orthorhombic Sc3NiRu2 (Cmmm, No. 65), 99Ru Mössbauer spectroscopy; DFT (r2SCAN); Ru isomer shift relative to Ru metal -0.10 mm/s; e²qQ for Ru -0.16 mm/s; V_zz at the Ru nucleus -2.09 ×10²¹ V/m²; electric field gradient asymmetry η at the ruthenium nucleus 0.47
orthorhombic Ba2SnTe3 (Pnma, No. 62); r2SCAN+rVV10; calculated VBM–CBM gap 1.00 eV
YI4 (C2/m); r2SCAN+rVV10; nearest-neighbour I–I distance 2.68 Å; shortest Y–I bond length 3.02 Å
Ba2Zr3S8 (C2/m), at 600 K; r2SCAN+rVV10; lattice component of thermal conductivity (κ_l) 1.3 W m-1 K-1; isotopically pure lattice thermal conductivity 1.3 W m-1 K-1; lattice thermal conductivity at a crystallite size of 100 nm 1.1 W m-1 K-1; lattice thermal diffusivity α_L 0.90 mm²/s; isochoric heat capacity per unit volume 1.48 MJ/(m³ K); heat-capacity-weighted mean anharmonic linewidth relative to frequency (%) 6.1